Simulation summary

V3Mo4 (I4/mmm), -1.5% biaxial strain in the (110) plane | DFT (r2SCAN) | volume 14.4 Å³/atom
MgPdGa (P-6m2) | DFT (r2SCAN) | mean Bader charge (Mg) 1.60 e | mean Bader charge (Pd) -1.30 e | mean Bader charge (Ga) -0.31 e
CrTiSi3C5 (P3m1), +0.5% biaxial strain in the (0001) plane | r2SCAN+rVV10 | net moment 0.20 μB/atom
Rb2TiBr4Cl2 (I4/mmm) | hybrid DFT (HSE06) | calculated band gap 2.61 eV